Calculated properties

amorphous Al75La18Hf7 oxide; r²SCAN+rVV10 (remark: a learned potential made the glass); harmonic specific heat at 100 K 0.182 J/(g K); harmonic specific heat at 150 K 0.294 J/(g K); harmonic specific heat at 200 K 0.390 J/(g K); harmonic specific heat at 250 K 0.468 J/(g K); harmonic specific heat at 300 K 0.527 J/(g K); harmonic specific heat at 400 K 0.608 J/(g K)
ZrO2–Nb2O5–TiO2 glass (60.6 mol% ZrO2, 21.2 mol% Nb2O5, 18.2 mol% TiO2); r²SCAN+rVV10 (remark: a learned potential made the glass); harmonic specific heat at 100 K 0.188 J/(g K); harmonic specific heat at 150 K 0.297 J/(g K); harmonic specific heat at 200 K 0.381 J/(g K); harmonic specific heat at 250 K 0.444 J/(g K); harmonic specific heat at 300 K 0.491 J/(g K); harmonic specific heat at 400 K 0.550 J/(g K)